Simulation summary

Pb3SnSe3Te(110) surface in P4mm, no. 99, 12.6 Å film
functional: HSE06
theoretical energy band gap: 0.80 eV

Na2SbAsSe4 in P1, no. 1
functional: DD-r²SCANH with spin-orbit coupling
theoretical energy band gap: 1.69 eV

magnesium tin telluride (Mg3SnTe4) in P4/mmm, no. 123
functional: LDA
theoretical energy band gap: 0.00 eV

thorium thallium copper selenide (ThTlCuSe3) in Cmcm, no. 63
functional: HSE06
theoretical energy band gap: 2.44 eV